DFT results

crystal & space group & theory & result \\
\hline
KLuHgTe3 & Cmcm & r²SCAN & volume of the conventional unit cell 818.4 Å³; number of formula units Z 4 \\
monoclinic hafnium triselenide & No. 11 & LDA & unit cell volume 177.6 Å³; number of formula units Z 2 \\
orthorhombic AuTl$_2$ & No. 62 & r²SCAN & cell volume V (Z = 4) 321.6 Å³ \\
Ta2Nb3N5 & C2/m & AM05 & unit cell volume (20 atoms) 210.9 Å³; volume per atom 10.54 Å³ \\